Computed values

Q: What does r2SCAN+D3(BJ) give for SiBr₄ (#121)?
A: The volume of the unit cell is 339.3 Å³, the number of atoms in the cell is 10 and the volume per atom is 33.93 Å³.

Task: estimate the WC result for AlGaNAs (#156).
Answer: volume of the unit cell 65.48 Å³, number of formula units Z 1 and volume per atom 16.37 Å³

Q: What does r2SCAN+U give for FeZr₂(PO₄)₃ (#167)?
A: The unit-cell volume (hexagonal axes) is 1485 Å³, the number of atoms in the cell is 108 and the volume per atom is 13.75 Å³.

Task: estimate the r2SCAN+D3(BJ) result for the Ti-Ir-Au-Cu compound TiIrAuCu (#47).
Answer: unit cell volume 57.14 Å³ and number of atoms in the cell 4